According to DFT-r2SCAN, tetragonal V₅MnRu₂ (space group I4/mmm) has a distance between the nearest vanadium and manganese atoms of 2.54 Å, a nearest-neighbour spacing d(V–V) of 2.54 Å and a distance between the nearest vanadium and ruthenium atoms of 2.58 Å. According to DFT-r2SCAN, orthorhombic KLu₂F₇ (space group Cmmm) has a distance between the nearest lutetium and fluorine atoms of 2.13 Å and a distance between the nearest potassium and fluorine atoms of 2.95 Å. According to DFT-r2SCAN, monoclinic Ti₄AsTe₅ (space group C2/m) has a distance between the nearest titanium and arsenic atoms of 2.49 Å and a distance between the nearest titanium and tellurium atoms of 2.75 Å. According to r2SCAN+rVV10, orthorhombic Ba₃ThS₇ (space group Imm2) has a nearest-neighbour spacing d(S–S) of 2.10 Å, a distance between the nearest thorium and sulfur atoms of 2.82 Å and a distance between the nearest barium and sulfur atoms of 3.16 Å. According to DFT-r2SCAN, rhombohedral Y₃MgNi₁₄ (space group R3m) has a nearest-neighbour spacing d(Ni–Ni) of 2.40 Å, a distance between the nearest magnesium and nickel atoms of 2.76 Å and a distance between the nearest yttrium and nickel atoms of 2.81 Å. At the r2SCAN+U level, Ce3NbO6Cl3 (space group P63/m) shows a distance between the nearest niobium and oxygen atoms of 1.99 Å, a distance between the nearest cerium and oxygen atoms of 2.33 Å and a distance between the nearest cerium and chlorine atoms of 3.01 Å. According to DFT-r2SCAN, Fe2Pt8Au (space group C2/m) has a distance between the nearest iron and platinum atoms of 2.63 Å and a distance between the nearest platinum and gold atoms of 2.77 Å. At the r2SCAN+rVV10 level, monoclinic RbKAsH (space group Cm) shows a distance between the nearest arsenic and hydrogen atoms of 1.53 Å, a distance between the nearest potassium and hydrogen atoms of 2.59 Å and a distance between the nearest rubidium and hydrogen atoms of 2.78 Å.